Simulation summary

r2SCAN+U run on monoclinic F6 Fe1 Sn2 (No. 5) finished: theoretical band gap = 2.8 eV
r²SCAN run on ZrNbSb (I4/mmm) finished: magnetic moment = 0.0 μB per atom